Computed values

## GaN channel with an a-La$_{0.7}$Sc$_{0.3}$O$_{1.29}$N$_{0.14}$ dielectric
r2SCAN with hybrid band edges results
remark: a learned potential made the glass
hole barrier: -0.621 eV

## CuAuAl$_2$Te$_4$ in I$\bar{4}$
r2SCAN+rVV10 and r2SCAN results
electron Frohlich coupling: 0.151
electron polaron binding: 4.0 meV
electron polaron mass: 0.12 m_e
hole Frohlich coupling: 0.303
hole polaron binding: 7.9 meV
mean longitudinal polar phonon: 26 meV

## C$_{10}$H$_4$O$_9$Sr$_2$ in C2/c
r2SCAN+rVV10 results
energy above hull: 137 meV/atom
cohesive energy: 5.85 eV/atom
density: 2.80 g/cm³

## LiBaYTe$_3$ in Cmcm
r2SCAN+rVV10 results
formation energy: -1.75 eV per atom

## CaAgSi$_2$ in Cmcm
r²SCAN results
remark: the crystal is unstable
energy given off on taking up solid Ni: 1.72 eV per Ni atom

## Ni$_2$RuZnC in P4/mmm
r²SCAN results
reflectance (450 nm): 42 %
reflectance (550 nm): 58 %
reflectance (633 nm): 59 %
reflectance (650 nm): 59 %

## In6Ga3Sn in R32
r²SCAN results
plasma frequency: 6.54 eV
rms Fermi velocity: 10.2 ×10⁵ m/s
resistivity times mean free path: 12.5 ×10⁻¹⁶ Ω m²
lowest plasma frequency: 5.69 eV
highest plasma frequency: 6.92 eV
resistivity times mean free path along best axis: 11.5 ×10⁻¹⁶ Ω m²

## NiRh$_4$Al$_3$ in P4/mmm, (100) surface, Rh$_2$Al$_2$ termination above NiRh$_2$Al
r²SCAN results
work function: 4.85 eV

## Cs$_3$I$_2$Cl in P$\bar{3}$m1
r²SCAN results
r2SCAN gap without the coupling: 4.59 eV

## EuGa$_2$As$_2$O$_7$ in R32
r²SCAN results
nearest neighbours (Ga–O): 1.77 Å
nearest neighbours (As–O): 1.79 Å
nearest neighbours (Eu–O): 2.57 Å

## K$_2$Pb$_5$Cl$_{12}$ in C2/m
r2SCAN+rVV10 results
calculated band gap: 3.27 eV

## Sr$_4$As$_2$O in I4/mmm, n-type conduction
HSE06 with spin–orbit coupling results
highest power factor over relaxation time (300 K): 2.6 ×10¹⁰ W/(m K² s)
highest power factor over relaxation time (600 K): 6.7 ×10¹⁰ W/(m K² s)
highest power factor over relaxation time (900 K): 14 ×10¹⁰ W/(m K² s)

## K$_2$Fe(SO$_4$)F$_3$ in Pbcn, (110) surface, a half-occupied layer of O termination above K
r2SCAN+U results
outer atoms move out from slab middle (O): 0.05 Å

## W2B in I4/mcm
r²SCAN results
reflectance (450 nm): 51 %
reflectance (550 nm): 49 %
reflectance (633 nm): 49 %
reflectance (650 nm): 50 %

## RuGa$_3$ in P4$_2$/mnm
r2SCAN with spin–orbit coupling results
remark: The undoped crystal's own electrons and holes change the coefficient by 10 μV/K or more up to 10¹⁸ per cm³ at 600 K and up to 10¹⁹ at 900 K, and the second set's often at heavier doping and lower temperature too. Those values hang on the gap, and on giving electrons and holes the same relaxation time. HSE06 gives these bands a gap of 0.80 eV
undoped conductivity over relaxation time (a, 300 K): 3.5e-05 ×10¹⁸ per Ω m s
undoped conductivity over relaxation time (a, 600 K): 0.029 ×10¹⁸ per Ω m s
undoped conductivity over relaxation time (a, 900 K): 0.36 ×10¹⁸ per Ω m s
undoped conductivity over relaxation time (c, 300 K): 5.6e-05 ×10¹⁸ per Ω m s
undoped conductivity over relaxation time (c, 600 K): 0.047 ×10¹⁸ per Ω m s
undoped conductivity over relaxation time (c, 900 K): 0.56 ×10¹⁸ per Ω m s

## NaSm(SeO3)(SeO4) in P21/c
r2SCAN shifted to the HSE06 gap results
refractive index at 589 nm (at 29° from a): 1.76
refractive index at 589 nm (along b): 1.83
refractive index at 589 nm (at 30° from c): 1.88

## Tl$_2$NdTbSe$_4$ in P2/m
r2SCAN+rVV10 results
nearest neighbours (Tb–Se): 2.88 Å
nearest neighbours (Nd–Se): 2.95 Å
nearest neighbours (Tl–Se): 3.27 Å

## MgZnGa6 in P4/mmm
r²SCAN results
electrons per atom (filled shells, Zn 3d): 10
band centre from the Fermi level (filled shells, Zn 3d): -7.76 eV
electrons per atom (filled shells, Ga 4s): 1.3
band centre from the Fermi level (filled shells, Ga 4s): -5.62 eV
electrons per atom (filled shells, Ga 4p): 2.1
band centre from the Fermi level (filled shells, Ga 4p): -4.22 eV

## ScCo2ZnGe2 in P-3m1
r²SCAN results
electrons per atom (filled shells, Sc 3d): 1.9
band centre from the Fermi level (filled shells, Sc 3d): -2.26 eV
electrons per atom (filled shells, Co 3d): 8.1
band centre from the Fermi level (filled shells, Co 3d): -1.90 eV
electrons per atom (filled shells, Zn 3d): 9.9
band centre from the Fermi level (filled shells, Zn 3d): -7.81 eV

## ytterbium(II) chloride (YbCl$_2$) in Pbca
r²SCAN results
highest phonon frequency: 249 cm-1
mean phonon frequency: 135 cm-1
Debye temperature of the mean phonon frequency: 259 K
widest phonon gap: 9 cm-1
zero point energy: 25.1 meV/atom
isochoric specific heat at 298 K: 0.294 J/(g K)

## Bi$_3$InO$_6$ in R$\bar{3}$
r2SCAN shifted to the HSE06 gap results
onset of direct absorption at 1 per μm: 3.42 eV
calculated onset above band gap: 0.04 eV
onset of direct absorption at 10 per μm: 3.77 eV
direct absorption at 589 nm: 0.00 per μm
efficiency of an ideal solar cell 0.5 μm thick by direct absorption: 1.6 %

## Zr$_5$RuCu$_4$ in P4/mmm
r²SCAN results
colour CIELAB (L*): 76
colour CIELAB (a*): -1
colour CIELAB (b*): 8
colour CIELAB (C*): 8

## AlB$_3$As$_4$ in R3m, with the lattice vectors of AlB$_3$P$_4$
LDA results
density of states within about 0.2 eV of the Fermi level: 0.130 states/eV per atom

## Sc2Ir2Zn in C2/c
r²SCAN results
states at the Fermi level: 0.35 per eV per atom

## La$_6$PtSn$_2$ in P$\bar{6}$2m, (10$\bar{1}$0) surface, La termination above Sn and La
r²SCAN results
moment within spheres of topmost atoms (La): 0.11 μB

## Hf$_4$W$_2$Al$_3$C$_3$ in C2/c
r²SCAN results
field gradient Vzz (W): -3.54 ×10²¹ V/m²
field gradient's asymmetry (W): 0.55

## C$_{14}$H$_9$BrO$_3$S in P2$_1$
r2SCAN+rVV10 results
energy above hull: 304 meV/atom
cohesive energy: 5.18 eV/atom
density: 1.87 g/cm³

## Cd$_3$Mg$_2$SeTe$_4$ in I$\bar{4}$m2
PET-OMat-S+D3(BJ) (machine-learned potential) results
bulk modulus: 41 GPa

## CaCuP in I41md
r²SCAN results
volume: 18.4 Å³ per atom

## C$_{12}$H$_{14}$AgF$_6$N$_6$Sb in C2/c
r2SCAN+rVV10 results
electron density of states mass: 8.2 m_e
effective density of conduction states at 300 K: 5.9e+20 per cm³
distance to the next conduction band: 0.00 eV
hole mass: 8.9 m_e
hole density of states mass: 12 m_e
effective density of valence states at 300 K: 1e+21 per cm³

## C9H9N3O6RbS2V in P-1
r2SCAN+rVV10 shifted to the HSE06 gap results
refractive index at long wavelengths: 1.99
electronic permittivity: 3.98
refractive index at 589 nm: 2.16
birefringence at long wavelengths: 0.654
birefringence at 589 nm: 0.927
onset of direct absorption at 1 per μm: 2.74 eV

## Sr$_2$CdSb$_2$ in Cmc2$_1$, -1% uniaxial strain parallel to [001]
r²SCAN results
energy relative to the unstrained cell: 0.278 meV/atom
uniaxial stress, positive in tension: -0.258 GPa